Formula & Space group & System & Theory & Remark & Result \\
\hline
Sc3Hf2N4 & C2/m & - & GGA-PBEsol & - & electronic density of states near the Fermi level (within about 0.2 eV) 0.317 states/eV per atom \\
AgCu2Cl4 & I-4 & - & GGA-PBEsol & - & minimum optical phonon frequency ω_min at the Γ point (imaginary modes negative) 43.12 cm^-1 \\
Ta2Fe3Ru & P63/mmc & - & r2SCAN meta-GGA & - & electronic density of states N(EF) with SO coupling 0.94 per eV per atom; E_coh with spin-orbit coupling 5.96 eV per atom \\
LiRhS2 & P-3m1 & - & r2SCAN meta-GGA & - & cv at 298 K 0.505 J g⁻¹ K⁻¹ \\
Au2GeTe3 & Imm2 & - & r²SCAN+rVV10 & metallic, and in good metals electrons carry most of the heat & Pugh's ratio B/G 3.63; longitudinal elastic wave velocity (vl) 3.17 km s⁻¹; transverse acoustic velocity 1.42 km s⁻¹; average sound speed v_avg 1.60 km s⁻¹; Debye temperature (ΘD) 154 K; minimum lattice thermal conductivity 0.35 W/mK \\
CuAg2Au & I4/mmm & - & r2SCAN meta-GGA & - & mean imaginary part of the interband dielectric function from 800 to 2500 nm 19 \\
Ti2MoFe6 (0001) & R-3m & - & GGA-PBEsol & - & surface energy per unit area 3.26 J/m2 \\
vacancy-ordered double perovskite cesium hexaiodoplatinate(IV) & - & p-type transport & r²SCAN+SOC & The undoped crystal's own electrons and holes change the coefficient by 10 μV/K or more up to 10¹⁹ per cm³ at 600 K and up to 10²⁰ at 900 K, and the second set's often at heavier doping and lower temperature too. Those values, of which some even have their sign reversed, hang on the gap, and on giving electrons and holes the same relaxation time. r2SCAN usually makes a gap too narrow. HSE06 gives these bands a gap of 1.04 eV & peak relaxation-time-normalized power factor at 300 K 13 ×10¹⁰ W/(m K² s); peak relaxation-time-normalized power factor at 600 K 33 ×10¹⁰ W/(m K² s); peak relaxation-time-normalized power factor at 900 K 43 ×10¹⁰ W/(m K² s) \\
CdHg2Se2Te & Cmc21 & - & GGA-PBEsol & - & calculated energy band gap 0.00 eV \\
K2Mo2O7 (dipotassium dimolybdate) & P-1 & - & PBE+D3 & - & calculated energy band gap 3.43 eV \\
ZnZrNb2O8 & P2 & - & r2SCAN meta-GGA & - & C11 278 GPa; C12 130 GPa; C13 149 GPa; C22 207 GPa; C23 97.7 GPa; C33 290 GPa \\
Sc4RhAg2In & R-3m & - & r2SCAN meta-GGA & - & real permittivity ε′ at 633 nm -0.45; imaginary part of the relative permittivity at 633 nm 12 \\